Within r²SCAN, Rb2Zr3OF12 (R-3m) (300 K) is found to have a phonon frequency below which 50% of the heat is carried of 67 cm^-1 and a phonon frequency below which 90% of the heat is carried of 203 cm^-1.
Hole carriers in CdGaAsS (R3m) was studied in r²SCAN + spin-orbit coupling (remark: The undoped crystal's own electrons and holes change the coefficient by 10 μV/K or more up to 10¹⁸ per cm³ at 900 K, and the second set's often at heavier doping and lower temperature too. Those values hang on the gap, and on giving electrons and holes the same relaxation time. r2SCAN usually makes a gap too narrow. HSE06 gives these bands a gap of 1.30 eV), where its thermoelectric power (TEP) at 300 K with doping of 1e+18 per cubic centimetre equals 363 μV/K, its thermoelectric power (TEP) at 300 K with doping of 1e+19 per cubic centimetre equals 191 μV/K, its thermoelectric power (TEP) at 300 K with doping of 1e+20 per cubic centimetre equals 100 μV/K and its thermoelectric power (TEP) at 300 K with doping of 1e+21 per cubic centimetre equals 32 μV/K.
RbMg4Bi2Sb (P4/mmm) was studied in r²SCAN+rVV10, where its energy above the convex hull equals 0.0 meV per atom, its cohesive energy equals 2.52 eV atom⁻¹, its density equals 4.76 g/cm3 and its formation energy per atom including spin-orbit coupling equals -0.505 eV atom⁻¹.
P63/mmc Cd(0001) on Pm-3m Sc3InN(111) was studied in r²SCAN+rVV10, where its interfacial work of separation equals 1.71 J m⁻², its d_min (film–substrate) equals 2.87 angstrom and its Φ(Cd) − Φ(Sc3InN) equals -0.105 eV.
Interstitial H in ScAsS3 (Pnma) was studied in r²SCAN+rVV10 with HSE06 band edges, where its (+1/−1) CTL above the VBM equals 1.42 eV and its (+1/−1) CTL below the CBM equals 0.17 eV.
Within r²SCAN + spin-orbit coupling, hole carriers in Pd2Sc2O7 (Fd-3m) is found to have a thermoelectric power (TEP) at 900 K with doping of 1e+18 per cubic centimetre of 852 μV/K, a thermoelectric power (TEP) at 900 K with doping of 1e+19 per cubic centimetre of 656 μV/K, a thermoelectric power (TEP) at 900 K with doping of 1e+20 per cubic centimetre of 457 μV/K and a thermoelectric power (TEP) at 900 K with doping of 1e+21 per cubic centimetre of 260 μV/K.
In the lab, GaAs (F-43m) shows a refractive index of 3.6 (cubic -43m). Within r²SCANh, of the electrons alone, at long wavelengths, zinc blende gallium arsenide is found to have a birefringence Δn of 0.000 and a refr. index of 3.281.
NiF2 (101) [P42/mnm] deposited on BaNiO3 (10-10) [P63/mmc] was studied in r²SCAN+rVV10 with HSE06 band edges, where its VBO (NiF2 relative to BaNiO3) equals -1.14 eV and its CBO (NiF2 relative to BaNiO3) equals 1.65 eV.
In3Te4 (R-3m) was studied in r²SCAN+rVV10, where its u_rms of In along c at 298 K equals 0.147 angstrom, its square root of the mean-square displacement (MSD) of In along an axis normal to c at 298 K equals 0.132 angstrom, its u_rms of Te along c at 298 K equals 0.122 angstrom and its square root of the mean-square displacement (MSD) of Te along an axis normal to c at 298 K equals 0.127 angstrom.
Within HSE, the O 1s photoelectron line of Ca6In2O (Fm-3m) is found to have a binding energy relative to the Fermi level of 529.83 eV.
The (101) surface of Sc4CSb2 (I4/mmm) (ending in Sc over ScC and, on the other side, ending in Sb over Sc) was studied in r²SCAN, where its average surface formation energy equals 1.23 J m⁻² and its directionally averaged mean tensile surface stress f equals 1.2 N/m.
A neutral Zn vacancy (site 1 of 3) in HgZn5Te6 (R3) (24-atom cell) was studied in r²SCAN, where its average outward displacement of the defect's nearest neighbors equals -0.104 angstrom and its maximum host-atom displacement Δr_max equals 0.215 angstrom.
Within r²SCAN, Ba3Ga4Al2 (C2/m) is found to have an occupation n_3p per Al atom of 2.4 and an Al 3p-band center vs. E_F (occupied states) of -2.64 eV.
hexagonal dysprosium oxide (600 K) was studied in r²SCAN, where its a-axis lattice thermal conductivity equals 3.0 W m⁻¹ K⁻¹, its phonon thermal conductivity along b equals 3.0 W m⁻¹ K⁻¹ and its κ_ph ∥ c equals 2.8 W m⁻¹ K⁻¹.
Within r²SCAN+rVV10, averaged at 300 K, double perovskite Cs2AgAsCl6 is found to have an average effective mass of holes of 0.42 m_0.
Within r²SCAN+rVV10, RbPrTe4 (P4/nbm) is found to have a ΔE(VB1–VB2) of 0.69 eV.
Within r²SCAN + spin-orbit coupling, hole carriers in VSbO5 (C2/c) is found to have a highest power factor normalised by the relaxation time at 300 K of 12 ×10¹⁰ W/(m K² s), a highest power factor normalised by the relaxation time at 600 K of 16 ×10¹⁰ W/(m K² s) and a highest power factor normalised by the relaxation time at 900 K of 16 ×10¹⁰ W/(m K² s).
Cr2Si (Pmmn) (spin polarisation off) was studied in r²SCAN, where its density equals 6.24 g/cm3, its cohesive energy equals 3.94 eV atom⁻¹ and its N(E_F) equals 0.599 per eV per atom.
RuSi (ruthenium monosilicide) (Pnma) was studied in SevenNet-l3i5 (machine-learned potential), where its lowest optical-branch frequency at the BZ center (negative for an imaginary mode) equals 98.90 cm^-1.
HoBr3 (holmium bromide) (C2/m) was studied in r²SCAN+rVV10 (remark: 4f levels left out), where its calculated energy gap equals 4.18 eV.
Within r²SCAN, Sr2MnCrO6 (P4/mmm) is found to have a Curie point T_c of 387 K, a T_ord (mean field) of 551 K, a T_CW of -419 K and a magnon bandwidth W of 254 meV.
Sr2CeS4 (Pbam) was studied in r²SCAN+rVV10, where its electron mass parallel to the c-axis equals 23 m_0.
Within r²SCAN, SrAu2GaAl (P4/nmm) is found to have an occupation n_5d per Au atom of 9.6, an Au 5d-band center vs. E_F (occupied states) of -5.22 eV, an occupation n_4s per Ga atom of 1.4, a Ga 4s-band center vs. E_F (occupied states) of -6.14 eV, an occupation n_4p per Ga atom of 2.4 and a Ga 4p-band center vs. E_F (occupied states) of -2.98 eV.
Within HSE, MgAl2Se4 (R-3m) is found to have a calculated E_g (1L) of 2.25 eV.
a β-Al0.25In0.25Ga1.5O3/β-(AlxGa1−x)2O3 (x = 0.375) heterostructure, coherently strained to (−201)-oriented β-Ga2O3 was studied in a dielectric-dependent hybrid + spin-orbit coupling, where its CBO (β-Al0.75Ga1.25O3 relative to β-Al0.25In0.25Ga1.5O3) equals 0.457 eV, its calculated E_g(β-Al0.25In0.25Ga1.5O3) equals 5.05 eV and its calculated E_g(β-Al0.75Ga1.25O3) equals 5.73 eV.
La3MgBi5 (P63/mcm) was studied in r²SCAN+rVV10, where its absorption cross section per unit volume of a small sphere in water from 400 to 700 nm equals 13 μm²/μm³ and its absorption cross section per unit volume of a small sphere in water from 700 to 1350 nm equals 6.3 μm²/μm³.
Within r²SCAN, Ta3Sb2S6 (P63/mcm) is found to have an unscreened free-electron (Drude) plasma energy of 2.53 eV, a smallest principal Drude plasma energy ħω_p of 2.33 eV, a lowest bulk plasmon energy of 20.46 eV, a solar-weighted absorptance of an optically thick sample of 62 %, a light transmittance τ_v of a 10 nm layer of 38 % and a width of the hyperbolic region of 0.00 eV.
A Be monovacancy (VBe) in Be2GeSiAs4 (I-4) (position 2a, x/a = 0, y/b = 0, z/c = 0) was studied in r²SCAN with HSE06 band edges (remark: further charges may be stable), where its E_ZPL (hole capture, initial charge -2) equals 0.72 eV, its Franck-Condon shift d_FC for capture of a hole by a center of charge -2 equals 0.10 eV, its mean phonon energy E_ph for capture of a hole by the -2 charge state equals 33 meV, its HR factor S, lower limit (h⁺ capture, charge state -2) equals 3.0, its classical activation energy for non-radiative capture of a hole by the defect with charge -2 equals 0.98 eV and its PL band maximum ħω_max for radiative capture of a VBM hole in charge state -2 equals 0.62 eV.
Within GGA-PBEsol, NbRh (P2/m) is found to have a reflectance R at λ = 589 nm of 61.64 %, a real part of the complex refractive index at 589 nm of 3.409, an imaginary refractive index (589 nm) of 4.014, a real part of the complex refractive index at 193 nm of 1.040 and an imaginary refractive index (193 nm) of 2.823.
Within r²SCAN, a (011) slab of SrWO2N (Pmma) is found to have a work function of 3.56 eV.
Te vacancy in Hg3BeTe4 (I-42m) (in the growth that favours it most) was studied in r²SCAN+rVV10 with HSE06 band edges (remark: further charges may be stable), where its defect formation energy of the +2 charge state for E_F at the valence band edge equals 0.82 eV, its defect formation energy of the 0 charge state for E_F at the valence band edge equals 1.18 eV, its defect formation energy of the -1 charge state for E_F at the valence band edge equals 2.12 eV, its defect formation energy of the -2 charge state for E_F at the valence band edge equals 2.56 eV and its defect formation energy of the -3 charge state for E_F at the valence band edge equals 4.06 eV.
SrCu9Au4 (I4/mcm) was studied in r²SCAN, where its bulk elastic modulus equals 122 GPa.